Calculated properties

[rVV10] triclinic C8H6N2O2Se4 (P-1): atomic volume = 13 Å³/atom
[DFT-r2SCAN] orthorhombic Au3Ca2Y (Cmmm): atomic volume = 23 Å³/atom